DFT results

VxTi1−xN (x = 0.75) (No. 225), random solid solution; DFT (r2SCAN); mean abs. μ_spin in Ti spheres: 0.06 Bohr magnetons; mean abs. μ_spin in V spheres: 1.15 Bohr magnetons
CuxAg1−xCrSe2 (x = 0.5) (No. 160), random solid solution; DFT (r2SCAN); mean abs. μ_spin in Cr spheres: 2.93 Bohr magnetons; mean abs. μ_spin in Se spheres: 0.09 Bohr magnetons
Cu2Cd0.25Co0.75SnS4 (No. 121), random solid solution; DFT (r2SCAN); mean abs. μ_spin in Co spheres: 2.25 Bohr magnetons
FeRhO3 (No. 167), random solid solution; r²SCAN+U; mean abs. μ_spin in Fe spheres: 3.88 Bohr magnetons; mean abs. μ_spin in O spheres: 0.07 Bohr magnetons